{"compound": "YMgCuP2", "space_group": "P3m1", "system": "at 300 K", "method": "r2SCAN meta-GGA", "lattice thermal conductivity within one 100 nm grain (a) [W/(m K)]": 2.2, "lattice thermal conductivity within one 100 nm grain (b) [W/(m K)]": 2.2, "lattice thermal conductivity within one 100 nm grain (c) [W/(m K)]": 1.1}
{"compound": "MgZrNi2Sb2", "space_group": "I-42d", "system": "at 300 K", "method": "r2SCAN meta-GGA", "lattice thermal conductivity within one 100 nm grain (a) [W/(m K)]": 5.3, "lattice thermal conductivity within one 100 nm grain (b) [W/(m K)]": 5.3, "lattice thermal conductivity within one 100 nm grain (c) [W/(m K)]": 4.8}
{"compound": "Bi2MnTe4", "space_group": "R-3m", "system": "at 300 K", "method": "r2SCAN+rVV10", "lattice thermal conductivity within one 100 nm grain (a) [W/(m K)]": 1.4, "lattice thermal conductivity within one 100 nm grain (b) [W/(m K)]": 1.4, "lattice thermal conductivity within one 100 nm grain (c) [W/(m K)]": 0.43}
{"compound": "marokite (CaMn2O4)", "system": "at 300 K", "method": "r2SCAN+U", "lattice thermal conductivity within one 100 nm grain (a) [W/(m K)]": 4.1, "lattice thermal conductivity within one 100 nm grain (b) [W/(m K)]": 3.9, "lattice thermal conductivity within one 100 nm grain (c) [W/(m K)]": 5.3}
{"compound": "Ba2MgSe3", "space_group": "Pnma", "system": "at 300 K", "method": "r2SCAN+rVV10", "lattice thermal conductivity within one 100 nm grain (a) [W/(m K)]": 1.2, "lattice thermal conductivity within one 100 nm grain (b) [W/(m K)]": 2.0, "lattice thermal conductivity within one 100 nm grain (c) [W/(m K)]": 0.91}
{"compound": "Ga2Al4O9", "space_group": "P-3c1", "system": "at 300 K", "method": "r2SCAN meta-GGA", "lattice thermal conductivity within one 100 nm grain (a) [W/(m K)]": 8.3, "lattice thermal conductivity within one 100 nm grain (b) [W/(m K)]": 8.3, "lattice thermal conductivity within one 100 nm grain (c) [W/(m K)]": 8.6}
{"compound": "xenotime YPO4", "space_group": "I4_1/amd", "system": "at 300 K", "method": "r2SCAN meta-GGA", "lattice thermal conductivity within one 100 nm grain (a) [W/(m K)]": 9.3, "lattice thermal conductivity within one 100 nm grain (b) [W/(m K)]": 9.3, "lattice thermal conductivity within one 100 nm grain (c) [W/(m K)]": 13}
{"compound": "MgMnN2", "space_group": "R-3m", "system": "at 600 K", "method": "r2SCAN meta-GGA", "lattice thermal conductivity within one 100 nm grain (a) [W/(m K)]": 13, "lattice thermal conductivity within one 100 nm grain (b) [W/(m K)]": 13, "lattice thermal conductivity within one 100 nm grain (c) [W/(m K)]": 6.8}
{"compound": "HgZnTe2", "space_group": "I-42d", "system": "at 300 K", "method": "r2SCAN+rVV10", "lattice thermal conductivity within one 100 nm grain (a) [W/(m K)]": 0.68, "lattice thermal conductivity within one 100 nm grain (b) [W/(m K)]": 0.68, "lattice thermal conductivity within one 100 nm grain (c) [W/(m K)]": 0.64}
{"compound": "CoMn2O6", "space_group": "C2/m", "system": "at 300 K", "method": "r2SCAN+U+rVV10", "lattice thermal conductivity within one 100 nm grain (a) [W/(m K)]": 34, "lattice thermal conductivity within one 100 nm grain (b) [W/(m K)]": 87, "lattice thermal conductivity within one 100 nm grain (c) [W/(m K)]": 27}
{"compound": "Mn4Nb2O9", "space_group": "P-3c1", "system": "at 600 K", "method": "r2SCAN+U", "lattice thermal conductivity within one 100 nm grain (a) [W/(m K)]": 2.1, "lattice thermal conductivity within one 100 nm grain (b) [W/(m K)]": 2.1, "lattice thermal conductivity within one 100 nm grain (c) [W/(m K)]": 2.1}
{"compound": "Cu2ScGaO4", "space_group": "P-3m1", "system": "at 300 K", "method": "r2SCAN meta-GGA", "lattice thermal conductivity within one 100 nm grain (a) [W/(m K)]": 8.5, "lattice thermal conductivity within one 100 nm grain (b) [W/(m K)]": 8.5, "lattice thermal conductivity within one 100 nm grain (c) [W/(m K)]": 13}